DFT results

Sc5MgRh6 in Immm | DFT (r2SCAN) | V/N: 16.2 A^3/atom
TaPd$_2$Te$_3$ in P2$_1$/m, no. 11 | r2SCAN+rVV10 | theoretical band gap in the presence of spin-orbit coupling: 0.00 eV
VRh in Cmmm, no. 65, +4.5% biaxial strain parallel to (100), zero out-of-plane strain | SevenNet-0 (machine-learned potential) | lowest q = 0 optical phonon frequency ν$_{opt}$ (minus sign if imaginary): 69.19 1/cm
Ag$_9$Zn$_2$Ga in P4/mmm, no. 123 | DFT (r2SCAN) | L* value: 94 | CIELAB red-green coordinate a*: 0.00 | CIELAB b* (+ yellow, − blue): 3 | colour coordinate C* (CIELAB): 3
TlCuNpS$_3$ in Cmcm, no. 63 | DFT (r2SCAN) | CBM effective mass: 2.60 m0
SnS$_2$O$_8$ in C2/m, no. 12, pressurized to 1 GPa | DFT-LDA | CBM effective mass: 0.79 m0
ordered Mg$_{0.5}$Zn$_{0.5}$Se in I-42d, no. 122, interstitial magnesium | r2SCAN+rVV10 with HSE06 band edges | (0/+2) transition level above the valence band: 2.48 eV | (0/+2) transition level below the conduction band: 0.58 eV
YAl7N8 in Cm, electrons | r2SCAN+SOC | absolute Seebeck coefficient S(T = 300 K) at doping level N = 1e+18 cm⁻³: -338 μV/K | absolute Seebeck coefficient S(T = 300 K) at doping level N = 1e+19 cm⁻³: -156 μV/K | absolute Seebeck coefficient S(T = 300 K) at doping level N = 1e+20 cm⁻³: -43 μV/K
LaTaO4 in Cmc21, electrons | r2SCAN+SOC | maximum power factor divided by relaxation time at 300 K: 12 ×10¹⁰ W/(m K² s) | maximum power factor divided by relaxation time at 600 K: 30 ×10¹⁰ W/(m K² s) | maximum power factor divided by relaxation time at 900 K: 46 ×10¹⁰ W/(m K² s)
Mg$_{14}$MnZn in Amm2, no. 38 | DFT (r2SCAN) | EFG V$_{zz}$ (Mn): 0.91 ×10²¹ V/m² | EFG asymmetry parameter η at the Mn site: 0.47 | magnitude of e²qQ/h at the Mn site: 7.27 MHz | highest-frequency Mn NQR line: 2.10 MHz | EFG V$_{zz}$ (Zn): -1.32 ×10²¹ V/m² | EFG asymmetry parameter η at the Zn site: 0.38
Y$_2$ZnGa in P4/mmm, no. 123 | DFT (r2SCAN) | imaginary part of the interband dielectric function at 3 eV: 15 | imaginary part of the interband dielectric function at 5 eV: 5.9
La4CS3 in P2/c | hybrid DFT (HSE06) | theoretical E$_{gap}$: 0.00 eV